r2SCAN+SOC run on tetragonal Al6Co4NbTa in I4/mmm finished: cell volume (24 atoms) = 311.8 Å³
RPBE run on cesium silver indium chloride double perovskite finished: cell volume (Z = 4) = 1326 Å³
DFT-r2SCAN run on In2AlSb2As in Imm2 finished: cell volume (12 atoms) = 368.2 Å³, volume per atom = 30.68 Å³
PET-OMat-S (machine-learned potential) run on TlSe-type GaInSe2 in I4/mcm finished: cell volume = 428.9 Å³, number of atoms in the cell = 16, volume per atom = 26.80 Å³
MACE-MPA-0 (machine-learned potential) run on rhombohedral Sn2CoMn3V2 in R3m finished: cell volume (hexagonal axes) = 332.7 Å³, number of formula units Z = 3, volume per atom = 13.86 Å³
rVV10 run on trigonal BiNi4P3Te4 in P3m1 finished: cell volume = 253.4 Å³, number of atoms in the cell = 12
DFT-PBEsol run on trigonal GaIn3N4 in P3m1 finished: cell volume = 115.7 Å³, number of atoms in the cell = 8
DFT (LDA) run on rhombohedral InAlPAs in R3m finished: cell volume (hexagonal axes) = 282.8 Å³, number of formula units Z = 3
DFT (LDA) run on tetragonal PbAgCs2Br5Cl in I4mm finished: cell volume = 642.3 Å³, number of formula units Z = 2
DFT-PBEsol run on ZrNi6Si6 in P6/mmm finished: cell volume = 156.4 Å³, number of formula units Z = 1
DFT-r2SCAN run on monoclinic Ti2Hf2N3 in C2/m finished: cell volume (Z = 2) = 168.0 Å³
DFT-r2SCAN run on tetragonal zinc fluoride finished: cell volume = 69.55 Å³, number of formula units Z = 2, volume per atom = 11.59 Å³
DFT (LDA) run on trigonal MoWS3Se in P3m1 finished: cell volume (6 atoms) = 106.1 Å³, volume per atom = 17.68 Å³
DFT-r2SCAN run on Zr2IrAl3 in R-3m finished: cell volume (hexagonal axes) = 306.2 Å³, number of formula units Z = 3, volume per atom = 17.01 Å³
PET-OMat-S (machine-learned potential) run on NiAs-type scandium monotelluride finished: cell volume (4 atoms) = 103.9 Å³
DFT-PBEsol run on trigonal Al2Ni3PdZr2 in P3m1 finished: cell volume = 119.2 Å³, number of atoms in the cell = 8